Computed values

Calculations on K2S (Fm-3m) with r2SCAN+rVV10 with independent particles and HSE06's gap, where absorption reaches 1 per μm (remark: by direct transitions alone, 0.21 eV above the indirect gap) yield a photon energy at which absorption reaches 1 per μm of 3.57 eV. Calculations on Ge3C (No. 115) with GFN1-xTB (tight binding) yield a lowest optical phonon at the zone centre (negative if imaginary) of 78.87 cm⁻¹. With r²SCAN, we obtain for GaSbO4 (I41md) an electronic permittivity by r2SCAN of 4.08. With a learned potential, which relaxed it where DFT didn't, we obtain for CsAu (P63/mmc) a volume, as a learned potential alone relaxes it of 38.53 Å³ per atom, a formation energy, as a learned potential alone relaxes it of -0.195 eV per atom and an energy above rivals, as a learned potential alone relaxes it of -9 meV per atom. With r2SCAN+U, we obtain for AuMnF5 (No. 123) a formation energy of -1.96 eV per atom. With r²SCAN, we obtain for BeRu2O (No. 156) (spin-unpolarized) a density of 9.02 g/cm³, a cohesive energy of 6.14 eV/atom and a states at Fermi level of 0.398 per eV per atom. Calculations on Cd2Y (No. 139) with r²SCAN yield a formation energy of -0.32 eV per atom. Calculations on HgLi4Sb2 (No. 166) with r2SCAN+rVV10 yield a magnetic moment of 0.00 μB per atom.